BaSi(BO₃)₂ in R3̄, absolute temperature 300 K
functional: r²SCAN
median free path (heat carriers): 12 nm
median speed (heat carriers): 3.5 km/s
median lifetime (heat carriers): 5.0 ps

ordered Cd₀.₅Zn₀.₅Te₀.₇₅Se₀.₂₅ in C2, absolute temperature 300 K
functional: r2SCAN+rVV10
median free path (heat carriers): 110 nm
median speed (heat carriers): 1.9 km/s
median lifetime (heat carriers): 59 ps

CuGeON in Pmc21, at 300 K
functional: r²SCAN
median free path (heat carriers): 81 nm
median speed (heat carriers): 2.9 km/s
median lifetime (heat carriers): 24 ps

tungsten(III) chloride (WCl₃) in P1, absolute temperature 300 K
functional: r2SCAN+U+rVV10
median free path (heat carriers): 31 nm
median speed (heat carriers): 1.4 km/s
median lifetime (heat carriers): 22 ps

Ni3O4 in Cmmm, at 600 K
functional: r2SCAN+U
median free path (heat carriers): 21 nm
median speed (heat carriers): 3.8 km/s
median lifetime (heat carriers): 5.2 ps

LiInMo2O8 in C2/c, at 300 K
functional: r²SCAN
median free path (heat carriers): 18 nm
median speed (heat carriers): 2.8 km/s
median lifetime (heat carriers): 6.2 ps

Mg₂MnSbO₆ in P1, absolute temperature 300 K
functional: r2SCAN+U
median free path (heat carriers): 57 nm
median speed (heat carriers): 4.1 km/s
median lifetime (heat carriers): 12 ps

CuAu-type copper indium sulfide, absolute temperature 300 K
functional: r²SCAN
median free path (heat carriers): 180 nm
median speed (heat carriers): 2.4 km/s
median lifetime (heat carriers): 70 ps